Computed values

Compound, Space group, Method, Remark, Result
PtErAs, P6_3/mmc, DFT-r2SCAN, -, elastic modulus c11 236 GPa; elastic modulus c12 156 GPa; elastic modulus c13 69.0 GPa; elastic modulus c33 152 GPa; elastic modulus c44 49.7 GPa
GaMgBiS4, Imma, DFT-r2SCAN, -, elastic modulus c44 35.8 GPa; elastic modulus c55 32.6 GPa; elastic modulus c66 26.1 GPa
Fe2CoSr3O9, C2/m, r2SCAN+U, -, elastic modulus c44 88.6 GPa; elastic modulus c55 90.3 GPa; elastic modulus c66 95.7 GPa; elastic modulus c15 -0.3 GPa; elastic modulus c25 8.0 GPa; elastic modulus c35 2.2 GPa
Zn2HgS3, Fdd2, DFT-r2SCAN, -, elastic modulus c11 114 GPa; elastic modulus c12 38.0 GPa; elastic modulus c13 60.2 GPa; elastic modulus c22 117 GPa; elastic modulus c23 60.2 GPa; elastic modulus c33 91.0 GPa
Nb2Se2S, P2_1/m, DFT-r2SCAN, -, elastic modulus c44 60.2 GPa; elastic modulus c55 50.9 GPa; elastic modulus c66 40.5 GPa; elastic modulus c15 9.5 GPa; elastic modulus c25 7.4 GPa; elastic modulus c35 23.5 GPa
La3Rh2IrSn3, P-62m, DFT-r2SCAN, -, elastic modulus c11 133 GPa; elastic modulus c12 86.5 GPa; elastic modulus c13 81.7 GPa; elastic modulus c33 168 GPa; elastic modulus c44 44.0 GPa
Ti8AlC4, I4/m, DFT-r2SCAN, -, elastic modulus c11 209 GPa; elastic modulus c12 153 GPa; elastic modulus c13 80.2 GPa; elastic modulus c33 346 GPa; elastic modulus c44 112 GPa; elastic modulus c66 102 GPa
Ta2Nb5W5, C2/m, DFT-r2SCAN, -, elastic modulus c46 0.3 GPa
SrCu2GeP, I4mm, DFT-r2SCAN, -, elastic modulus c11 163 GPa; elastic modulus c12 41.4 GPa; elastic modulus c13 54.0 GPa; elastic modulus c33 150 GPa; elastic modulus c44 71.1 GPa; elastic modulus c66 44.3 GPa
ZnIr, C2/m, DFT-r2SCAN, -, elastic modulus c46 13.9 GPa
Sr3PdPt6B2, R-3m, DFT-r2SCAN, -, elastic modulus c11 238 GPa; elastic modulus c12 91.6 GPa; elastic modulus c13 76.1 GPa; elastic modulus c33 222 GPa; elastic modulus c44 44.2 GPa; elastic modulus c14 6.6 GPa
CaN2F2, C2/m, r2SCAN+rVV10, elastically unstable, elastic modulus c46 -3.9 GPa
GaPd2Pr, Pnma, DFT-r2SCAN, -, elastic modulus c11 129 GPa; elastic modulus c12 99.3 GPa; elastic modulus c13 84.6 GPa; elastic modulus c22 177 GPa; elastic modulus c23 80.3 GPa; elastic modulus c33 139 GPa
AlPtEr, Pnma, DFT-r2SCAN, -, elastic modulus c44 72.2 GPa; elastic modulus c55 21.6 GPa; elastic modulus c66 41.2 GPa
C18H18Cl2F4N2Pd, P-1, r2SCAN+rVV10, -, elastic modulus c45 -5.4 GPa; elastic modulus c46 -1.9 GPa; elastic modulus c56 0.5 GPa
YFe2AsN, Cmcm, DFT-r2SCAN, -, elastic modulus c11 209 GPa; elastic modulus c12 109 GPa; elastic modulus c13 85.5 GPa; elastic modulus c22 254 GPa; elastic modulus c23 81.2 GPa; elastic modulus c33 205 GPa
Ti2NiO5, C2/c, r2SCAN+U, -, elastic modulus c46 6.2 GPa
RuSeS, Pmn2_1, DFT-r2SCAN, -, elastic modulus c11 274 GPa; elastic modulus c12 125 GPa; elastic modulus c13 63.3 GPa; elastic modulus c22 250 GPa; elastic modulus c23 63.9 GPa; elastic modulus c33 367 GPa
BaMnSi2S6, C2/c, DFT-r2SCAN, -, elastic modulus c11 87.9 GPa; elastic modulus c12 32.1 GPa; elastic modulus c13 29.6 GPa; elastic modulus c22 76.2 GPa; elastic modulus c23 33.3 GPa; elastic modulus c33 95.9 GPa
Co7Mn2Nb3, R-3m, DFT-r2SCAN, -, elastic modulus c11 269 GPa; elastic modulus c12 136 GPa; elastic modulus c13 89.8 GPa; elastic modulus c33 253 GPa; elastic modulus c44 77.4 GPa; elastic modulus c14 6.5 GPa
Co3Fe, C2/m, DFT-r2SCAN, -, elastic modulus c11 327 GPa; elastic modulus c12 154 GPa; elastic modulus c13 126 GPa; elastic modulus c22 290 GPa; elastic modulus c23 155 GPa; elastic modulus c33 325 GPa
Ba2CuB2O6, C2/m, DFT-r2SCAN, -, elastic modulus c44 31.4 GPa; elastic modulus c55 22.8 GPa; elastic modulus c66 13.6 GPa; elastic modulus c15 13.2 GPa; elastic modulus c25 1.6 GPa; elastic modulus c35 9.4 GPa
AlInZnSe4, I-4, r2SCAN+rVV10, -, elastic modulus c16 1.5 GPa
GaCsTe2, C2/c, r2SCAN+rVV10, -, elastic modulus c11 31.3 GPa; elastic modulus c12 17.8 GPa; elastic modulus c13 14.2 GPa; elastic modulus c22 31.2 GPa; elastic modulus c23 14.1 GPa; elastic modulus c33 36.5 GPa
IrNiZr, P6_3/mmc, DFT-r2SCAN, -, elastic modulus c11 323 GPa; elastic modulus c12 217 GPa; elastic modulus c13 125 GPa; elastic modulus c33 414 GPa; elastic modulus c44 64.7 GPa
ZrS2I2, P-1, r2SCAN+rVV10, -, elastic modulus c45 -0.2 GPa; elastic modulus c46 0.0 GPa; elastic modulus c56 -0.9 GPa
Rb7EuFe6O34P8, P-1, r2SCAN+U, -, elastic modulus c44 36.1 GPa; elastic modulus c55 22.5 GPa; elastic modulus c66 26.6 GPa; elastic modulus c14 6.4 GPa; elastic modulus c15 -0.9 GPa; elastic modulus c16 14.9 GPa
ZrSc2Se, Cmcm, DFT-r2SCAN, -, elastic modulus c11 171 GPa; elastic modulus c12 46.9 GPa; elastic modulus c13 68.1 GPa; elastic modulus c22 154 GPa; elastic modulus c23 51.0 GPa; elastic modulus c33 140 GPa
Sn2PdRuTa2, I-42d, DFT-r2SCAN, -, elastic modulus c11 252 GPa; elastic modulus c12 129 GPa; elastic modulus c13 130 GPa; elastic modulus c33 256 GPa; elastic modulus c44 77.6 GPa; elastic modulus c66 76.2 GPa
Al4ZrSc5, P4/mmm, DFT-r2SCAN, -, elastic modulus c11 109 GPa; elastic modulus c12 55.9 GPa; elastic modulus c13 73.1 GPa; elastic modulus c33 92.4 GPa; elastic modulus c44 92.2 GPa; elastic modulus c66 79.9 GPa
C3H3AgN2O3S, P2_1/c, r2SCAN+rVV10, -, elastic modulus c11 25.5 GPa; elastic modulus c12 26.3 GPa; elastic modulus c13 32.0 GPa; elastic modulus c22 51.4 GPa; elastic modulus c23 41.5 GPa; elastic modulus c33 122 GPa
Sn2Au3Te2, C2/m, r2SCAN+rVV10, -, elastic modulus c11 70.0 GPa; elastic modulus c12 38.5 GPa; elastic modulus c13 37.1 GPa; elastic modulus c22 95.2 GPa; elastic modulus c23 45.2 GPa; elastic modulus c33 77.4 GPa